First-principles data

O2Zr [Pnma]; DFT (r2SCAN); formation energy from the elements -3.7 eV atom⁻¹ [measured: O2Zr (baddeleyite, P21/c): formation enthalpy -1100.6 kJ/mol, or -3.8023 eV/atom]
BCo3Mn [Pm-3m]; DFT (r2SCAN); formation energy from the elements 0.0 eV atom⁻¹